DFT results

According to r²SCAN, ScMnCu4In2 in P4/mmm has an average Bader volume of Sc of 10.9 Å^3, an average Bader volume of Mn of 12.7 Å^3, an average Bader volume of Cu of 15.5 Å^3 and an average Bader volume of In of 19.0 Å^3.
At the r²SCAN level, La4MgRu2 in P1 shows an average Bader volume of La of 30.3 Å^3, an average Bader volume of Mg of 26.7 Å^3 and an average Bader volume of Ru of 30.4 Å^3.
At the r²SCAN level, MnPtZn2 in Fm-3m shows an average Bader volume of Mn of 11.6 Å^3, an average Bader volume of Pt of 21.0 Å^3 and an average Bader volume of Zn of 11.8 Å^3.
According to r²SCAN, HfNi15Al4 in P4/mmm has an average Bader volume of Hf of 11.6 Å^3, an average Bader volume of Ni of 12.9 Å^3 and an average Bader volume of Al of 5.1 Å^3.
At the r²SCAN level, CaY2Zn2 in Cmcm shows an average Bader volume of Ca of 15.7 Å^3, an average Bader volume of Y of 23.9 Å^3 and an average Bader volume of Zn of 31.7 Å^3.
According to r²SCAN, Pd5AuBi2 in Pmma has an average Bader volume of Pd of 16.9 Å^3, an average Bader volume of Au of 19.3 Å^3 and an average Bader volume of Bi of 19.5 Å^3.
At the r²SCAN level, Mg14CuAl in P-6m2 shows an average Bader volume of Mg of 11.7 Å^3, an average Bader volume of Cu of 43.0 Å^3 and an average Bader volume of Al of 54.7 Å^3.
At the r2SCAN+rVV10 level, C12H34Cl2N4O2P2Pt in P-1 shows an average Bader volume of Cl of 33.7 Å^3.
According to r²SCAN, RhPt2 in Cmcm has an average Bader volume of Rh of 13.4 Å^3 and an average Bader volume of Pt of 15.6 Å^3.
According to r²SCAN, Nb2SbO6 in C2/c has an average Bader volume of Nb of 9.7 Å^3, an average Bader volume of Sb of 19.0 Å^3 and an average Bader volume of O of 13.0 Å^3.
According to r²SCAN, ordered Sr1.5Ca0.5NpN3 in C2/m has an average Bader volume of Sr of 17.4 Å^3, an average Bader volume of Ca of 12.4 Å^3, an average Bader volume of Np of 16.9 Å^3 and an average Bader volume of N of 16.5 Å^3.
According to r2SCAN+rVV10, Bi2SbS4I in C2/m has an average Bader volume of Bi of 22.8 Å^3, an average Bader volume of Sb of 20.1 Å^3, an average Bader volume of S of 26.6 Å^3 and an average Bader volume of I of 39.5 Å^3.
At the r²SCAN level, SrMgPd in Pnma shows an average Bader volume of Sr of 20.8 Å^3, an average Bader volume of Mg of 10.6 Å^3 and an average Bader volume of Pd of 43.5 Å^3.
According to r2SCAN+rVV10, C6H16GeI2P2 in P-1 has an average Bader volume of Ge of 25.6 Å^3, an average Bader volume of C of 12.1 Å^3, an average Bader volume of P of 11.5 Å^3, an average Bader volume of H of 6.5 Å^3 and an average Bader volume of I of 49.5 Å^3.
At the r²SCAN level, Na6MnS4 in P6_3mc shows an average Bader volume of Na of 10.1 Å^3, an average Bader volume of Mn of 13.4 Å^3 and an average Bader volume of S of 41.0 Å^3.
According to r²SCAN, Na3Ca2TaS6 in C2/m has an average Bader volume of Na of 9.4 Å^3, an average Bader volume of Ca of 13.0 Å^3, an average Bader volume of Ta of 12.1 Å^3 and an average Bader volume of S of 32.3 Å^3.
At the r²SCAN level, Sc3Pd12In in P4/mmm shows an average Bader volume of Sc of 9.9 Å^3, an average Bader volume of Pd of 17.3 Å^3 and an average Bader volume of In of 14.7 Å^3.
According to r²SCAN, YbCo2Ge2 in I4/mmm has an average Bader volume of Yb of 15.2 Å^3, an average Bader volume of Co of 13.5 Å^3 and an average Bader volume of Ge of 17.8 Å^3.
According to r²SCAN, Rb2H7P3O9 in P-1 has an average Bader volume of Rb of 27.2 Å^3, an average Bader volume of H of 5.6 Å^3, an average Bader volume of P of 3.8 Å^3 and an average Bader volume of O of 19.2 Å^3.
According to r²SCAN, Ca3PtIn3Sn2 in P-62m has an average Bader volume of Ca of 14.7 Å^3, an average Bader volume of Pt of 29.9 Å^3, an average Bader volume of In of 25.4 Å^3 and an average Bader volume of Sn of 38.1 Å^3.
At the r2SCAN+U level, Li2Mn3SbO8 in P-1 shows an average Bader volume of Li of 3.4 Å^3, an average Bader volume of Mn of 8.1 Å^3, an average Bader volume of Sb of 8.9 Å^3 and an average Bader volume of O of 14.3 Å^3.
According to r²SCAN, La5Pd5Cu2 in C2/m has an average Bader volume of La of 22.8 Å^3, an average Bader volume of Pd of 26.4 Å^3 and an average Bader volume of Cu of 17.9 Å^3.
At the r²SCAN level, Sr2La4Mg2RuO12 in I4/mmm shows an average Bader volume of Sr of 15.8 Å^3, an average Bader volume of La of 18.4 Å^3, an average Bader volume of Mg of 4.1 Å^3, an average Bader volume of Ru of 10.2 Å^3 and an average Bader volume of O of 13.4 Å^3.
At the r2SCAN+rVV10 level, C17H15BrO4 in Pc shows an average Bader volume of C of 9.8 Å^3, an average Bader volume of H of 6.6 Å^3, an average Bader volume of O of 14.7 Å^3 and an average Bader volume of Br of 35.0 Å^3.